{"formula": "ScCrS3", "sg": "R-3, No. 148", "xc": "r2SCAN meta-GGA", "calculated smallest valence-to-conduction band separation at the same k-point [eV]": 1.32}
{"formula": "Ba4Bi3CuO12", "sg": "I4/mmm", "xc": "r2SCAN+U", "average volume of barium atoms by Bader partitioning [Å³]": 23.2, "average volume of bismuth atoms by Bader partitioning [Å³]": 12.5, "average volume of copper atoms by Bader partitioning [Å³]": 9.7, "average volume of oxygen atoms by Bader partitioning [Å³]": 13.9}
{"formula": "YZnInSe3", "sg": "Cmcm, No. 63", "xc": "r2SCAN with spin–orbit coupling", "thermopower of the undoped material at 900 K assuming DOS-proportional scattering [μV/K]": 731}
{"formula": "NaCl-type CeN", "case": "species: N2", "xc": "r2SCAN meta-GGA", "N2 release energy [eV per molecule]": 6.80, "mass of N2 liberated in step 1 per unit mass of starting material [%]": 9.1}
{"formula": "Cs2S2O6", "sg": "P6_3mc, No. 186", "xc": "r2SCAN meta-GGA", "Fröhlich polaron constant α of conduction electrons": 6.22, "Fröhlich α (holes)": 11.4, "averaged LO-phonon energy ELO [meV]": 24}
{"formula": "junction between Ge and In0.125Al0.875P0.8125Sb0.1875 on GaAs(110)", "xc": "HSE06 with spin–orbit coupling", "remark": "this method failed a lab check: barrier for electrons", "band offset CBM(In0.125Al0.875P0.8125Sb0.1875) − CBM(Ge) [eV]": -0.0663}
{"formula": "amorphous InGaZnO4", "case": "interstitial H, mean over sites, Fermi level at the valence band's top, against H2 molecules", "xc": "HSE06 hybrid DFT", "remark": "this method failed its lab check; a learned potential made the glass; only 1 of 12 sites gave a value; the carrier often lies away from the defect", "defect formation energy (q = 0) [eV]": 0.73}
{"formula": "BaSrCa2Cl8", "sg": "P2/m", "xc": "r2SCAN+rVV10", "number of electrons in occupied 5p states per Ba atom": 6.0, "band center ε_5p − E_VBM of occupied Ba states [eV]": -10.22, "number of electrons in occupied 3p states per Cl atom": 5.8, "band center ε_3p − E_VBM of occupied Cl states [eV]": -1.01}
{"formula": "TcOCl4", "sg": "P21/c", "xc": "r2SCAN+rVV10", "Vzz(Tc) [×10²¹ V/m²]": 25.8, "ηQ(Tc)": 0.06, "Tc quadrupolar coupling constant CQ (absolute value) [MHz]": 80.6, "Tc NQR frequency ν_NQR (highest line) [MHz]": 13.4, "Vzz(O) [×10²¹ V/m²]": 0.64, "ηQ(O)": 0.07}
{"formula": "P42/ncm AuI(001) on P63/mmc MoTe2(0001)", "xc": "r2SCAN+rVV10", "work of separation W_sep [J m-2]": 0.249, "shortest film–substrate distance [Å]": 3.89, "interfacial dipole [eV]": -0.0934}
{"formula": "LiYF4", "sg": "I41/a", "xc": "an optimally tuned hybrid with spin-orbit coupling", "calculated bandgap [eV]": 13.44, "experiment": "optical gap = 10.5 eV (host band transition energy)"}
{"formula": "WMoS4", "sg": "P-6m2", "case": "electrons", "xc": "r2SCAN with spin–orbit coupling", "remark": "The undoped crystal's own electrons and holes change the coefficient by 10 μV/K or more up to 10¹⁸ per cm³ at 900 K, and the second set's often at heavier doping and lower temperature too. Those values hang on the gap, and on giving electrons and holes the same relaxation time. r2SCAN usually makes a gap too narrow. HSE06 gives these bands a gap of 1.34 eV", "Seebeck coefficient (1e+18 cm⁻³ doping, 600 K) [μV/K]": -687, "Seebeck coefficient (1e+19 cm⁻³ doping, 600 K) [μV/K]": -489, "Seebeck coefficient (1e+20 cm⁻³ doping, 600 K) [μV/K]": -295, "Seebeck coefficient (1e+21 cm⁻³ doping, 600 K) [μV/K]": -125}
{"formula": "Mg6Bi2PN", "sg": "Fm-3m, No. 225", "xc": "HSE06 with spin–orbit coupling", "number density of carriers of each sign without doping at room temperature [cm^-3]": 2.1e+13, "number density of carriers of each sign without doping at 600 K [cm^-3]": 4.1e+16, "number density of carriers of each sign without doping at 900 K [cm^-3]": 7.6e+17}
{"formula": "LiBaPO4", "sg": "P31c, No. 159", "xc": "r2SCAN meta-GGA", "ΔEf [eV atom⁻¹]": -2.93}
{"formula": "TaTiWMo", "sg": "P4mm", "xc": "HSE06 hybrid DFT", "softest optical mode frequency at q = 0 (negative if unstable) [cm-1]": 107.1}
{"formula": "TiVMoIr", "sg": "F-43m, No. 216", "xc": "PET-OMat-S (machine-learned potential)", "remark": "without LO-TO splitting", "ω_max(Γ) [cm-1]": 270}
{"formula": "NaTa3O8", "sg": "Ibam, No. 72", "case": "W on the Ta site, crystallographic position 8j, x/a = 0.24, y/b = 0.26, z/c = 0", "xc": "DD-RSH-CAM", "transition level ε(1+/0) measured from the VBM [eV]": 3.59, "transition level ε(1+/0) measured down from the CBM [eV]": 1.63}
{"formula": "Sc2Hf2Sn2C", "sg": "I4/mmm, No. 139", "xc": "r2SCAN meta-GGA", "elastic stiffness constant C11 [GPa]": 222, "elastic stiffness constant C12 [GPa]": 43.9, "elastic stiffness constant C13 [GPa]": 46.4, "elastic stiffness constant C33 [GPa]": 187, "elastic stiffness constant C44 [GPa]": 27.7, "elastic stiffness constant C66 [GPa]": 66.0}
{"formula": "AlSiCN", "sg": "P3m1, No. 156", "xc": "r2SCAN meta-GGA", "high-frequency dielectric constant ε∞ (r2SCAN)": 5.35}
{"formula": "Zn4P6N12S", "sg": "I-43m, No. 217", "xc": "r2SCAN meta-GGA", "root-mean-square displacement of Zn along one axis at 298 K [Å]": 0.073, "root-mean-square displacement of P along one axis at 298 K [Å]": 0.052, "root-mean-square displacement of N along one axis at 298 K [Å]": 0.066, "root-mean-square displacement of S along one axis at 298 K [Å]": 0.074}
{"formula": "CoRh2", "sg": "P-3m1, No. 164", "xc": "r2SCAN meta-GGA", "average volume per atom [A^3/atom]": 13.0}
{"formula": "K(H2SO4)(HSO4)", "sg": "P21/c", "xc": "r2SCAN meta-GGA", "Vzz(K) [×10²¹ V/m²]": -1.27, "ηQ(K)": 0.26, "K quadrupolar coupling constant CQ (absolute value) [MHz]": 1.85, "K NQR frequency ν_NQR (highest line) [MHz]": 0.934}
{"formula": "SrAlSiN3", "sg": "P2_1, No. 4", "case": "T = 600 K", "xc": "r2SCAN meta-GGA", "κL,a [W/m-K]": 9.0, "b-direction phonon thermal conductivity kph [W/m-K]": 8.8, "κ_lat (c axis) [W/m-K]": 8.5}
{"formula": "M-type GdTaO4", "sg": "C2/c, No. 15", "case": "(010) slab, outermost layer 2 O, subsurface Gd, from the bulk band edges", "xc": "HSE06 hybrid DFT", "surface electron affinity (EA) [eV]": 2.71}
{"formula": "zinc-blende AlP", "sg": "F-43m", "xc": "DFT (PBEsol)", "remark": "without LO-TO splitting", "ω_max(Γ) [cm-1]": 434, "experiment": "zone-centre TO phonon = 54.5 meV, or 440 cm⁻¹ (zincblende)"}
{"formula": "SrZnRhSn2", "sg": "P4/nmm, No. 129", "xc": "DFT (PBEsol)", "softest optical mode frequency at q = 0 (negative if unstable) [cm-1]": 30.84}
{"formula": "Sr2Sc2O5", "sg": "P4/mmm", "case": "-2% uniaxial strain along [100]", "xc": "DFT-LDA", "conduction-band effective mass [mₑ]": 0.75}
{"formula": "KNa2YSi6O15", "sg": "Imma", "case": "at 600 K", "xc": "r2SCAN meta-GGA", "lattice thermal conductivity [W/m-K]": 1.2, "isotopically pure lattice thermal conductivity [W/m-K]": 1.2, "phonon thermal conductivity κph in grains of size 100 nm [W/m-K]": 1.1, "lattice thermal diffusivity (D_lat) [mm²/s]": 0.44, "constant-volume heat capacity [MJ/(m³ K)]": 2.64}
{"formula": "GaHfSe", "sg": "P4/nmm", "xc": "r2SCAN meta-GGA", "free-carrier plasma frequency [eV]": 4.80, "Fermi-surface rms average of vF [×10⁵ m/s]": 6.07, "product of electrical resistivity ρ and carrier mean free path λ [×10⁻¹⁶ Ω m²]": 16.5, "lowest free-carrier plasma energy [eV]": 1.42, "largest intraband plasma frequency [eV]": 5.80, "ρλ product along the best axis [×10⁻¹⁶ Ω m²]": 11.7}
{"formula": "Sc2CrVO6", "sg": "R3, No. 146", "xc": "r2SCAN+U shifted to the HSE06 gap", "direct absorption onset at α = 1 μm⁻¹ [eV]": 3.23, "calculated optical absorption onset relative to Eg [eV]": 0.04, "direct absorption onset at α = 10 μm⁻¹ [eV]": 4.22, "α_dir(589 nm) [per μm]": 0.00, "limiting efficiency of a 0.5-micrometre-thick solar cell based on the direct absorption spectrum [%]": 0.8}
{"formula": "Ba4Te3", "sg": "R-3m", "xc": "r2SCAN+rVV10", "shear modulus G [GPa]": 9.4, "Young's modulus [GPa]": 24.8, "Poisson's ratio": 0.32, "calculated density [g/cm³]": 4.59, "bulk modulus B [GPa]": 22.9, "universal anisotropic index": 0.23}
{"formula": "AuAlSnTe4", "sg": "Imma, No. 74", "xc": "HSE06+D3", "calculated bandgap [eV]": 0.00}